First-principles data

## TiHfN2 [P4/mmm]
r2SCAN meta-GGA results
unit cell volume: 42.68 Å³
number of formula units Z: 1

## WSnCu6Se4S4 [Imm2]
DFT (PBEsol) results
unit cell volume: 656.9 Å³
number of formula units Z: 2
volume per atom: 20.53 Å³

## Na2LaSbTe2S2 [P2/m]
HSEsol results
unit cell volume (8 atoms): 227.5 Å³
volume per atom: 28.44 Å³

## HfGeAs [P4/nmm]
r2SCAN meta-GGA results
unit cell volume (6 atoms): 110.7 Å³

## CrRu2Ga2 [I4/mmm]
DFT (PBEsol) results
unit cell volume (Z = 2): 134.2 Å³

## PtPd2Dy5 [Cmcm]
r2SCAN meta-GGA results
unit cell volume: 760.6 Å³
number of formula units Z: 4

## ReWS2Te2 [Pmn2_1]
rev-vdW-DF2 results
unit cell volume: 259.6 Å³
number of formula units Z: 2
volume per atom: 21.63 Å³

## IrBa2O5 [P4/mmm]
r²SCAN+rVV10 results
unit cell volume: 133.5 Å³
number of atoms in the cell: 8
volume per atom: 16.69 Å³

## ReTa8Ga7F48 [P1]
r2SCAN meta-GGA results
unit cell volume (Z = 1): 1023 Å³
volume per atom: 15.98 Å³

## HfAl7 [P4/mmm]
r²SCAN+rVV10 results
unit cell volume (Z = 2): 261.6 Å³

## PtS [P4_2/m]
MACE-MPA-0 (machine-learned potential) results
unit cell volume: 282.7 Å³
number of formula units Z: 8
volume per atom: 17.67 Å³

## AlCo2IrTi2 [Amm2]
DFT (PBEsol) results
unit cell volume: 157.4 Å³
number of atoms in the cell: 12
volume per atom: 13.12 Å³

## La2InGa [P4/mmm]
DFT (PBEsol) results
unit cell volume (4 atoms): 110.0 Å³

## Ag2CaS2 [P-3m1]
r2SCAN meta-GGA results
unit cell volume: 103.6 Å³
number of formula units Z: 1

## Au4Hf3 [I4/mmm]
DFT (PBEsol) results
unit cell volume: 258.4 Å³
number of atoms in the cell: 14

## SnInAg2 [P2_1/m]
MACE-MPA-0 (machine-learned potential) results
remark: doubtful: it relaxed to a cell whose proportions differ from the given one's by over 8%
unit cell volume: 176.8 Å³
number of formula units Z: 2